We ran DFT-r2SCAN on Fe3Pt4Zn in Pmmm and found that its electrons per atom (filled shells, Fe 3d) is 6.5, its band centre from the Fermi level (filled shells, Fe 3d) is -3.83 eV, its electrons per atom (filled shells, Pt 5d) is 9.1, its band centre from the Fermi level (filled shells, Pt 5d) is -3.92 eV, its electrons per atom (filled shells, Zn 3d) is 10 and its band centre from the Fermi level (filled shells, Zn 3d) is -7.49 eV. We ran DFT-r2SCAN on CaCuGa in Pnma and found that its electrons per atom (filled shells, Cu 3d) is 9.7, its band centre from the Fermi level (filled shells, Cu 3d) is -3.13 eV, its electrons per atom (filled shells, Ga 4s) is 1.5, its band centre from the Fermi level (filled shells, Ga 4s) is -6.17 eV, its electrons per atom (filled shells, Ga 4p) is 3.0 and its band centre from the Fermi level (filled shells, Ga 4p) is -2.06 eV. We ran DFT-r2SCAN on Pd5Au2Sn in I4/mmm and found that its electrons per atom (filled shells, Pd 4d) is 9.4, its band centre from the Fermi level (filled shells, Pd 4d) is -2.50 eV, its electrons per atom (filled shells, Au 5d) is 9.7, its band centre from the Fermi level (filled shells, Au 5d) is -3.93 eV, its electrons per atom (filled shells, Sn 5s) is 1.4 and its band centre from the Fermi level (filled shells, Sn 5s) is -7.93 eV. When SrPdS2 in Cmcm is calculated with DFT-r2SCAN, the electrons per atom (filled shells, Pd 4d) is 8.9, the band centre from the valence band top (filled shells, Pd 4d) is -2.76 eV, the electrons per atom (filled shells, S 3p) is 4.9 and the band centre from the valence band top (filled shells, S 3p) is -2.91 eV. We ran DFT-r2SCAN on NH4LiBeF4 in Pna21 and found that its electrons per atom (filled shells, N 2p) is 4.2, its band centre from the valence band top (filled shells, N 2p) is -5.36 eV, its electrons per atom (filled shells, H 1s) is 0.4, its band centre from the valence band top (filled shells, H 1s) is -5.38 eV, its electrons per atom (filled shells, F 2p) is 5.7 and its band centre from the valence band top (filled shells, F 2p) is -1.27 eV. We ran r2SCAN+rVV10 on BaSr3Pt in Pmn21 and found that its electrons per atom (filled shells, Ba 5p) is 6.0, its band centre from the Fermi level (filled shells, Ba 5p) is -14.56 eV, its electrons per atom (filled shells, Pt 5d) is 9.6 and its band centre from the Fermi level (filled shells, Pt 5d) is -3.14 eV. We ran r2SCAN+rVV10 on Sr2CaMgSe4 in P2/m and found that its electrons per atom (filled shells, Se 4p) is 5.4 and its band centre from the valence band top (filled shells, Se 4p) is -1.51 eV. We ran DFT-r2SCAN on Sc4GaTe2Se in P2/m and found that its electrons per atom (filled shells, Sc 3d) is 1.8, its band centre from the Fermi level (filled shells, Sc 3d) is -2.50 eV, its electrons per atom (filled shells, Ga 4s) is 1.3, its band centre from the Fermi level (filled shells, Ga 4s) is -6.32 eV, its electrons per atom (filled shells, Ga 4p) is 2.8 and its band centre from the Fermi level (filled shells, Ga 4p) is -1.51 eV. We ran DFT-r2SCAN on HfRh6SiP3 in P-6 and found that its electrons per atom (filled shells, Hf 5d) is 2.9, its band centre from the Fermi level (filled shells, Hf 5d) is -3.60 eV, its electrons per atom (filled shells, Rh 4d) is 8.2, its band centre from the Fermi level (filled shells, Rh 4d) is -3.43 eV, its electrons per atom (filled shells, Si 3p) is 2.7 and its band centre from the Fermi level (filled shells, Si 3p) is -4.86 eV. We ran DFT-r2SCAN on AgSn(SO4)2 in R-3 and found that its electrons per atom (filled shells, S 3p) is 1.2, its band centre from the valence band top (filled shells, S 3p) is -8.32 eV, its electrons per atom (filled shells, O 2p) is 4.8 and its band centre from the valence band top (filled shells, O 2p) is -5.16 eV. We ran DFT-r2SCAN on Y4N2S3 in C2/m and found that its electrons per atom (filled shells, Y 4d) is 1.6, its band centre from the valence band top (filled shells, Y 4d) is -2.27 eV, its electrons per atom (filled shells, N 2p) is 4.1, its band centre from the valence band top (filled shells, N 2p) is -1.20 eV, its electrons per atom (filled shells, S 3p) is 4.8 and its band centre from the valence band top (filled shells, S 3p) is -2.57 eV. When TmAl in Pbcm is calculated with DFT-r2SCAN, the electrons per atom (filled shells, Tm 5d) is 2.1, the band centre from the Fermi level (filled shells, Tm 5d) is -1.76 eV, the electrons per atom (filled shells, Al 3p) is 2.3 and the band centre from the Fermi level (filled shells, Al 3p) is -2.49 eV.